formula & space group & system & theory & result & measured \\
\hline
HfPtSi & F$\bar{4}$3m & - & PET-OMAD-S (machine-learned potential) & lowest ω$_{opt}$(Γ) (< 0 if imaginary) 181.2 cm^-1; mean linear thermal expansivity at room temperature 7.491 ×10⁻⁶ K⁻¹; Grüneisen parameter at room temperature 1.749; C$_p$(300 K) 70.08 J/(mol K); S at 298.15 K 95.76 J/(mol K) & - \\
ferroelectric LiNbO3 & R3c & - & PET-OMAD-S (machine-learned potential) & mean linear thermal expansivity at room temperature 11.03 ×10⁻⁶ K⁻¹; Grüneisen parameter at room temperature 1.209; C$_p$(300 K) 97.05 J/(mol K); S at 298.15 K 88.85 J/(mol K) & linear thermal expansion coefficient = 11.1 10⁻⁶/K (polycrystal, 293 K), heat capacity = 93 J/(mol K) (single crystal, congruent composition), standard entropy = 85.4 J/(mol K) (hexagonal, 298 K) \\
CoNiBeSi & F$\bar{4}$3m & - & r2SCAN, quasi-harmonic to first order, at constant pressure, with the electrons' part, if any & heat capacity at constant pressure at room temperature (r2SCAN) 84.8 J/(mol K) & - \\
zinc-blende aluminum arsenide (AlAs) & F$\bar{4}$3m & - & PET-OMAD-S (machine-learned potential) & mean linear thermal expansivity at room temperature 3.966 ×10⁻⁶ K⁻¹; Grüneisen parameter at room temperature 0.499; C$_p$(300 K) 44.38 J/(mol K); S at 298.15 K 56.24 J/(mol K) & linear thermal expansion coefficient = 5.2 10⁻⁶/K (sphalerite, 300 to 1100 K, mean, from lattice parameter data), Grüneisen parameter = 0.66 (high-temperature value, thermal expansion), heat capacity = 45.8 J/(mol K) (zincblende, single crystal), standard entropy = 60.2 J/(mol K) (cubic, 298 K) \\
hcp Hf & P63/mmc & at 4.5 GPa & PET-OMAD-S (machine-learned potential) & lowest ω$_{opt}$(Γ) (< 0 if imaginary) 75.58 cm^-1; mean linear thermal expansivity at room temperature 6.893 ×10⁻⁶ K⁻¹; Grüneisen parameter at room temperature 1.170; C$_p$(300 K) 24.60 J/(mol K); S at 298.15 K 44.42 J/(mol K) & Hf (P63/mmc) at ambient pressure: Grüneisen parameter = 1; Hf (hcp, P63/mmc) at ambient pressure: linear thermal expansion coefficient = 5.9 10⁻⁶/K, heat capacity = 26.3 J/(mol K) (298 to 373 K), standard entropy = 43.56 J/(mol K) (298.15 K) \\
AlB2-type TiB2 & P6/mmm & - & PBEsol & S at 298.15 K 27.168 J/(mol K) & standard entropy = 28.5 J/(mol K) (298.15 K) \\
Ni7O8 & Fm-3m & - & a learned potential, harmonic, on a structure that the potential relaxed and DFT didn't & ω$_{upper}$/ω$_{lower}$ of the lowest phonon gap (MLIP, 1 if none) 1; vibrational zero-point energy calculated with a machine learning force field 64.7 meV atom⁻¹; vibrational entropy at 298 K by a learned potential 262 J/(mol K) & - \\
LiGe & P4/mmm & - & r2SCAN, harmonic & upper edge divided by lower edge of the lowest-frequency gap in the r2SCAN phonon spectrum (set to 1 without a gap) 1.21; r2SCAN ZPE 39.4 meV atom⁻¹; DFT (r2SCAN) vibrational entropy at T = 298 K 58.4 J/(mol K); constant-volume heat capacity at 298 K (r2SCAN, harmonic approximation) 45.0 J/(mol K) & - \\
NaBaSi$_2$O$_6$ & Fm$\bar{3}$m & - & a learned potential, quasi-harmonic to first order, at constant pressure, on a structure that the potential relaxed and DFT didn't & constant-pressure heat capacity at room temperature from a machine-learning potential 201 J/(mol K) & - \\
fluorite calcium fluoride (CaF2) & - & - & r2SCAN, harmonic, at constant volume & constant-volume heat capacity at 298 K (r2SCAN, harmonic approximation) 65.1 J/(mol K) & heat capacity = 67.03 J/(mol K) (fluorite, 298 K) \\
Y4Bi3As & Pm-3m & - & PBEsol & C$_p$(300 K) 197.44 J/(mol K); S at 298.15 K 336.40 J/(mol K) & - \\
ordered Mg$_{0.5}$Zn$_{0.5}$Te & P$\bar{4}$m2 & - & PBEsol & mean linear thermal expansivity at room temperature 5.748 ×10⁻⁶ K⁻¹; Grüneisen parameter at room temperature 0.577; C$_p$(300 K) 47.60 J/(mol K); S at 298.15 K 80.06 J/(mol K) & - \\
RhAl$_3$ & Pm$\bar{3}$m & - & PBEsol & lowest ω$_{opt}$(Γ) (< 0 if imaginary) 140.1 cm^-1; mean linear thermal expansivity at room temperature 14.58 ×10⁻⁶ K⁻¹; Grüneisen parameter at room temperature 2.447; C$_p$(300 K) 92.92 J/(mol K); S at 298.15 K 108.00 J/(mol K) & - \\
Ca$_3$PdAu$_2$Zn$_3$ & P$\bar{6}$2m & - & PET-OMAD, quasi-harmonic to first order, at constant pressure (on a structure that the potential relaxed and DFT didn't) & constant-pressure heat capacity at room temperature from a machine-learning potential 224.1 J/(mol K) & - \\
AuAgZn$_2$ & Fm$\bar{3}$m & - & PET-OMAD-S (machine-learned potential) & lowest ω$_{opt}$(Γ) (< 0 if imaginary) 95.79 cm^-1; mean linear thermal expansivity at room temperature 21.44 ×10⁻⁶ K⁻¹; Grüneisen parameter at room temperature 2.879; C$_p$(300 K) 102.40 J/(mol K); S at 298.15 K 176.52 J/(mol K) & - \\
oldhamite (calcium sulfide) (CaS) & - & - & LDA & mean linear thermal expansivity at room temperature 12.40 ×10⁻⁶ K⁻¹; Grüneisen parameter at room temperature 1.435; C$_p$(300 K) 46.40 J/(mol K); S at 298.15 K 53.84 J/(mol K) & linear thermal expansion coefficient = 14.7 10⁻⁶/K (273 to 1123 K), heat capacity = 11.32 cal/(mol K) (295 K), standard entropy = 13.5 cal/(mol K) (crystalline solid, 298.15 K, low-temperature calorimetry) \\
LiTlHgSe$_2$ & I$\bar{4}$m2 & element: Tl & a learned potential, harmonic, at constant volume, on a structure that the potential relaxed and DFT didn't & harmonic heat capacity at 298 K by a learned potential 119.0 J/(mol K) & - \\
K2Ag3InTe4 & P42/mcm & element: K & a learned potential, harmonic, on a structure that the potential relaxed and DFT didn't & ω$_{upper}$/ω$_{lower}$ of the lowest phonon gap (MLIP, 1 if none) 1.1; vibrational zero-point energy calculated with a machine learning force field 15.9 meV atom⁻¹; vibrational entropy at 298 K by a learned potential 508 J/(mol K); average vibrational frequency of K from a machine-learning potential 83 cm^-1 & - \\
Sc$_2$Rh$_5$GaB$_2$ & P4/mbm & - & PBEsol, quasi-harmonic to first order, at constant pressure, with the electrons' part, if any & isobaric heat capacity C$_p$ at room temperature (PBEsol) 223 J/(mol K) & - \\
Ti3Nb2Si3C & P63/mcm & - & PBEsol, quasi-harmonic to first order, at constant pressure, with the electrons' part, if any & isobaric heat capacity C$_p$ at room temperature (PBEsol) 192.6 J/(mol K) & - \\
La$_4$In$_3$ & I$\bar{4}$3d & - & a learned potential, quasi-harmonic to first order, at constant pressure, on a structure that the potential relaxed and DFT didn't & constant-pressure heat capacity at room temperature from a machine-learning potential 174.3 J/(mol K) & - \\
zinc-blende GaSb & F-43m & at 1 GPa & PBEsol & mean linear thermal expansivity at room temperature 5.399 ×10⁻⁶ K⁻¹; Grüneisen parameter at room temperature 0.654; C$_p$(300 K) 47.62 J/(mol K); S at 298.15 K 76.82 J/(mol K) & GaSb (F-43m) at ambient pressure: Grüneisen parameter = 0.75 (high-temperature value, thermal expansion), heat capacity = 48.5 J/(mol K) (298.15 K), standard entropy = 76.1 J/(mol K) (298 K); GaSb (zincblende, F-43m) at ambient pressure: linear thermal expansion coefficient = 6.02 10⁻⁶/K (300 K) \\
L12 PdCu$_3$ & Pm$\bar{3}$m & - & PBEsol & lowest ω$_{opt}$(Γ) (< 0 if imaginary) 154.3 cm^-1; mean linear thermal expansivity at room temperature 12.70 ×10⁻⁶ K⁻¹; Grüneisen parameter at room temperature 2.074; C$_p$(300 K) 97.44 J/(mol K); S at 298.15 K 130.80 J/(mol K) & - \\
NaNi$_3$O$_6$ & C2/m & - & a learned potential, harmonic, on a structure that the potential relaxed and DFT didn't & ω$_{upper}$/ω$_{lower}$ of the lowest phonon gap (MLIP, 1 if none) 1.01; vibrational zero-point energy calculated with a machine learning force field 78.4 meV atom⁻¹; vibrational entropy at 298 K by a learned potential 149 J/(mol K) & - \\